{"formula": "orthorhombic Sc5 Si2 Te2", "sg": "Cmce, orthorhombic", "xc": "r2SCAN", "bulk modulus [GPa]": 76}
{"formula": "tetragonal Cu1 Mg1 S1 Te1", "sg": "P4/mmm, tetragonal", "case": "at 3 GPa", "xc": "HSE06", "theoretical VBM–CBM gap [eV]": 0.00}